Calculated properties

Q: What does HSE06 with spin-orbit coupling give for trigonal LuCuS2 (No. 156)?
A: The HSE06 direct–fundamental gap difference including SOC is 0.71 eV and the SOC-induced band gap narrowing (HSE06) is 0.02 eV.

Q: What does HSE06 with spin-orbit coupling give for MoTe4I (P-1)?
A: The HSE06 direct–fundamental gap difference including SOC is 0.19 eV and the SOC-induced band gap narrowing (HSE06) is 0.05 eV.